First-principles data

PBE+U run on K3GdP2O8 (P21/m) finished: unit cell volume (28 atoms) = 412.2 Å³, volume per atom = 14.72 Å³
r²SCAN run on CaPr2Ni2 (P-6m2) finished: unit cell volume (Z = 1) = 146.0 Å³, volume per atom = 29.19 Å³